formula, symmetry, functional, yttrium 4d occupation number per atom, "yttrium 4d band centre (filled states only, Fermi level at zero) [eV]"
CaY2Mg intermetallic, "P4mm, tetragonal", DFT (r2SCAN), 2.2, -0.92